Calculated properties

Q: What does DFT (PBEsol) give for BaSr3Ca4Bi4S2 in No. 38?
A: The volume of the conventional unit cell (28 atoms) is 941.2 Å³ and the volume per atom is 33.61 Å³.

Q: What does r2SCAN+U give for MgNiF5 in No. 15?
A: The volume of the conventional unit cell is 322.0 Å³, the number of formula units Z is 4 and the volume per atom is 11.50 Å³.

Q: What does SevenNet-0 (machine-learned potential) give for ordered Hf0.6Zr0.4O2 in No. 166?
A: The volume of the conventional unit cell (hexagonal axes) is 498.7 Å³ and the number of atoms in the cell is 45.

Q: What does r2SCAN meta-GGA give for Cu4HfSe4 in No. 121?
A: The volume of the conventional unit cell is 372.1 Å³ and the number of atoms in the cell is 18.